HSE predicts that Ga2SbTe4 (space group I4/m, #87) has a unit cell volume (Z = 2) of 454.1 Å³ and a volume per atom of 32.44 Å³. r²SCAN gives TaAu3 (space group Pm-3m, #221) a cell volume (Z = 1) of 70.91 Å³. LDA predicts that LaHg3Al (space group I4mm, #107) has a unit-cell volume (Z = 2) of 228.5 Å³. GGA-PBEsol predicts that Nb (space group Im-3m) has a volume of the conventional unit cell (2 atoms) of 34.87 Å³. r2SCAN+rVV10 gives C36H26Cl2N2O8 (space group P-1, #2) a cell volume V (74 atoms) of 723.0 Å³ and a volume per atom of 9.770 Å³. r²SCAN gives ordered Cs1.5K0.5O3 (space group R-3c, #167) a volume of the conventional unit cell (hexagonal axes) of 1309 Å³ and a number of atoms in the cell of 60. GGA-PBEsol predicts that CdScPS (space group R3m, #160) has a cell volume (hexagonal axes) of 300.0 Å³ and a number of formula units Z of 3. GGA-PBEsol gives AgRu2Al3In (space group Amm2) a unit cell volume (28 atoms) of 428.5 Å³. GGA-PBE predicts that Fe2Co4PbSi (space group R-3m) has a cell volume V (hexagonal axes) of 305.0 Å³ and a number of formula units Z of 3. RPBE gives antimony (space group P4/mmm, #123) a unit cell volume of 31.36 Å³ and a number of atoms in the cell of 1. SCAN+rVV10 gives TiCu2Pt2 (space group I4/mmm) a volume of the unit cell (10 atoms) of 137.5 Å³. r²SCAN predicts that Y2Ru3Si3 (space group P4/nmm, #129) has a unit cell volume (Z = 2) of 279.8 Å³.